Q: What does r2SCAN+rVV10 give for monoclinic BrClPb2Te [C2/m]?
A: The mean distance from Br to its 3 nearest neighbours is 3.050 Å and the mean distance from Cl to its 3 nearest neighbours is 2.922 Å.